Simulation summary

Crystal  Symmetry  System  Theory  Surface electron affinity [eV]
α-mercury sulfide (11-20)  -  terminated by S over 2 Hg, from the bulk band edges  r²SCAN+rVV10  4.64
Bi3InMo2O12  C2/c  (110) surface, ending in O over O, Mo, half a plane of O, O, O, Bi and Bi, from the bulk band edges  HSE06  4.92
BaMnB2O5  P21/c  (001) surface, ending in Mn over O, from the bulk band edges  HSE06  1.07
double perovskite MoCaSr2O6 (1 0 -1)  -  terminated by O over O and O, from the bulk band edges  HSE06  3.27